DFT results

SnBa2S4 (P21/c, #14) | r²SCAN+rVV10 | energy above hull: 0.0 meV/atom | cohesive energy: 4.60 eV/atom | density: 4.31 g/cm³ | formation energy with spin-orbit coupling: -1.706 eV/atom [experiment: density 4.09 g/cm³ (α, monoclinic, directly measured density)]
Na2N (Immm, #71) | rev-vdW-DF2 | formation energy: -0.03 eV/atom
NiTi6S2 (P-62m, #189) | r2SCAN | states at the Fermi level per eV per atom of its element (Ti 3d): 0.57 | states at the Fermi level per eV per atom of its element (Ni 3d): 0.33 | states at the Fermi level per eV per atom of its element (S 3p): 0.035
BaRh2B2N (I4/mmm) | r2SCAN | mean interband ε2 from 800 to 2500 nm: 11
ordered AlSb0.5As0.5 (P-421m, #113), superlattice, 2/2 stacking | r²SCAN+D4 | hole mass (harmonic mean over directions): 0.422 m_e | median energy of the optical transitions: 4.365 eV
Mg2ScLa3 (P4/mmm, #123) | r2SCAN | formation energy: -0.04 eV/atom
Na2MgSiSe4 (I-42m, #121) | PET-OMAD-S (machine-learned potential) | lowest optical phonon at the zone centre (negative if imaginary): 50.65 cm⁻¹
C14H13N5O2S (P-1, #2) | r²SCAN+rVV10 | electrons per atom (filled shells, C 2p): 2.7 | band centre from the valence band top (filled shells, C 2p): -5.14 eV | electrons per atom (filled shells, H 1s): 0.7 | band centre from the valence band top (filled shells, H 1s): -5.53 eV | electrons per atom (filled shells, O 2p): 4.4 | band centre from the valence band top (filled shells, O 2p): -4.04 eV
RuTe2(111) on a SnS(100) substrate | r²SCAN+rVV10 with HSE06 band edges | valence offset (film less substrate): -0.56 eV | conduction offset (film less substrate): -1.09 eV
LuIr2(110)/Pd16S7(110) junction | r²SCAN+rVV10 | work of separation: 3.59 J/m² | shortest distance across: 2.60 Å | contact potential: -0.866 eV
CuAu-I-type MnPt, under uniaxial strain of +0.8% in the [001] direction | HSE06 | magnetic moment: 0.00 μB/atom
Ga2Ag7Mg3 (I4/mmm, #139) | r2SCAN | field gradient Vzz (Ga): 2.11 ×10²¹ V/m² | field gradient's asymmetry (Ga): 0.00 | quadrupole coupling size (Ga): 8.72 MHz | highest NQR line (Ga): 4.36 MHz
CeO2(111) on a GaAs(111)A substrate, lattice match 3 | r²SCAN+rVV10 with HSE06 band edges | valence offset (film less substrate): -2.64 eV | conduction offset (film less substrate): -0.467 eV
Pn-3m SiC2N4(111) on Fm-3m Mg2Sn(111) | r²SCAN+rVV10 | shortest distance across: 1.97 Å
Mg3Ag3In2 (Pmmn) | r2SCAN | plasma frequency: 5.08 eV | rms Fermi velocity: 9.48 ×10⁵ m/s | resistivity times mean free path: 18.8 ×10⁻¹⁶ Ω m² | lowest plasma frequency: 4.74 eV | highest plasma frequency: 5.57 eV | resistivity times mean free path along best axis: 16.3 ×10⁻¹⁶ Ω m²
CrBi2Na3Se6 (C2/m, #12) | r²SCAN+rVV10 shifted to the HSE06 gap | refractive index at long wavelengths: 3.04 | electronic permittivity: 9.21 | refractive index at 589 nm: 3.51 | birefringence at long wavelengths: 0.358 | birefringence at 589 nm: 0.594 | onset of direct absorption at 1 per μm: 1.67 eV
PtNi2Y6 (Immm, #71) | r2SCAN | width of hyperbolic range: 0.00 eV | mean interband ε2 from 800 to 2500 nm: 36
Pd2Si(11-21)/LiCoO2(0001) stack | r²SCAN+rVV10 with HSE06 band edges (remark: this method failed a lab check: a barrier's change between two metals on one substrate) | electron barrier: 2.49 eV | hole barrier: 1.76 eV
GaAg6MgBa2 (R-3m, #166) | r2SCAN | quadrupole coupling size (Mg): 10.6 MHz | highest NQR line (Mg): 3.19 MHz | field gradient Vzz (Ag): -8.62 ×10²¹ V/m² | field gradient's asymmetry (Ag): 0.68 | field gradient Vzz (Ga): 5.18 ×10²¹ V/m² | field gradient's asymmetry (Ga): 0.00
Cu5Ag2 (I4/mmm, #139) | EAM (force field) | lowest optical phonon at the zone centre (negative if imaginary): 66.30 cm⁻¹
InCo5La12 (Immm, #71) | r2SCAN | formation energy: -0.10 eV/atom
AgAuCl4 (C2/c) | SevenNet-0+D3(BJ) (machine-learned potential) | formation energy: -0.48 eV/atom
MgYLa2O (P4/mmm, #123) | r²SCAN+rVV10 | mean Bader charge (La): 0.68 e | mean Bader charge (Y): 0.71 e | mean Bader charge (Mg): -0.54 e | mean Bader charge (O): -1.52 e
Zn2CaF6 (C2/m, #12) | r2SCAN | elastic constant (C44): 33.4 GPa | elastic constant (C55): 36.2 GPa | elastic constant (C66): 12.8 GPa | elastic constant (C15): 5.9 GPa | elastic constant (C25): 5.6 GPa | elastic constant (C35): -13.9 GPa